First-principles data

TaSe2 (P63/mmc), sheet, 4 layers / PBE+D3(BJ) / cleavage energy 0.57 J/m2
BiSbS₂I₂ (Pmc2₁), two-dimensional crystal, 1 ML / PET-MAD-S 1.6+D3(BJ) (machine-learned potential) / cleavage energy 0.47 J/m2
ZrPtS2Se2 (Pm), sheet, 4 layers / PBE+D3(BJ) / cleavage energy 0.52 J/m2
GeSn₂S₃Se₃ (Cm), two-dimensional crystal, 1 ML / DFT (LDA) / cleavage energy 0.31 J/m2
CrBr2 (C2/m), sheet, 4 layers / MACE-MPA-0+D3(BJ) (machine-learned potential) (remark: not the ground state) / cleavage energy 0.32 J/m2
TiS2 (P-3m1), sheet, 2 layers / DFT (LDA) / cleavage energy 0.38 J/m2
1T-HfSe2 (P-3m1), sheet, 1 layer / DFT (LDA) / cleavage energy 0.23 J/m2
GeSiP₂ (Cm), two-dimensional crystal, 2 layers thick / PBE+D3(BJ) / cleavage energy 0.45 J/m2
WSSe (P3̄m1), two-dimensional crystal, 2 layers thick / DFT (LDA) / cleavage energy 0.21 J/m2
In6TeSSe4 (Cm), sheet, 2 layers / PBE+D3(BJ) / cleavage energy 0.55 J/m2
Sb4S3Te3 (Cm), sheet, 1 layer / PET-OMAD-S+D3(BJ) (machine-learned potential) / cleavage energy 0.67 J/m2
Sn2GeS2Se4 (Cm), sheet, 1 layer / PBE+D3(BJ) / cleavage energy 0.36 J/m2